DFT results

MgNiTi2O6 in R3
functional: r2SCAN+U
total magnetization per formula unit: 0.00 Bohr magnetons

CsPdRhF6 in Imma, No. 74
functional: r2SCAN meta-GGA
magnetic moment: 0.00 μB/formula unit

AgMnO2 in P-1
functional: PBE0
total spin moment per formula unit: 0.00 μB

MnFe2PdNi2 in P4mm, No. 99
functional: GGA-PBEsol
remark: another spin order may be lower
magnetic moment: 10.60 μB per formula unit

MnCoPtGe in F-43m, No. 216
functional: r2SCAN meta-GGA
total magnetic moment: 6.0 μB/formula unit

lithium nitridoferrate(III) (Li3FeN2) in Ibam, No. 72
functional: DFT-LDA
magnetic moment per formula unit: 0.04 μB

LiSrNi2N2 in Amm2
functional: r2SCAN+rVV10
net moment: 0.00 μB/formula unit

NaCuHfSe3 in Pnma
functional: r2SCAN meta-GGA
net magnetic moment: 0.00 μB/formula unit

HfPo7O16 in C2/c, No. 15
functional: r2SCAN meta-GGA
total magnetic moment per formula unit: 0.00 μB

CuAuI2 in P21/m, No. 11
functional: r2SCAN+rVV10
total magnetic moment: 0.00 μB/formula unit

ScTiNb2C3N in P21/m
functional: r2SCAN meta-GGA
net magnetic moment: 0.00 μB/formula unit

YInTe2 in R-3m, No. 166
functional: rev-vdW-DF2
net moment: 0.00 μB/formula unit

NiIr7 in Fm-3m, No. 225
functional: r2SCAN meta-GGA
net magnetic moment: 2.58 μB/formula unit

PbBi2Se4 in R-3m, No. 166
functional: GGA-PBE
total magnetic moment: 0.00 μB per formula unit

RuFe3Ga4 in P4/mmm
functional: r2SCAN meta-GGA
remark: doubtful: it relaxed to a cell whose proportions differ from the given one's by over 8%; another spin order may be lower
magnetic moment: 6.53 μB per formula unit

V9Sb7O32 in P-1, No. 2
functional: r2SCAN+U
net magnetic moment: 0.00 μB/formula unit

NaTl2O2F3 in R-3m
functional: r2SCAN+rVV10
total magnetization per formula unit: 0.00 Bohr magnetons

Bi3Cu2Sb3O14 in R-3m, No. 166
functional: r2SCAN meta-GGA
remark: the magnetic order is undecided
magnetic moment per formula unit: 2.00 μB

Th3C2Bi2 in R-3m, No. 166
functional: r2SCAN+D4
total spin moment per formula unit: 0.00 μB

Hf2FeCoAl8 in I4/mmm
functional: AM05
remark: another spin order may be lower
net moment: 0.95 μB/formula unit

LuNiZn in Pnma, No. 62
functional: GGA-PBE
total spin moment: 0.00 μB/formula unit

CaZr2N3 in C2/m, No. 12
functional: r2SCAN meta-GGA
magnetic moment: 0.00 μB/formula unit

Sr8Ni8O23 in P1, No. 1
functional: r2SCAN+U
total spin moment per formula unit: 0.00 μB

Co3Pt3Fe2 in R3m, No. 160
functional: GGA-PBE
remark: another spin order may be lower
net magnetic moment: 11.92 μB/formula unit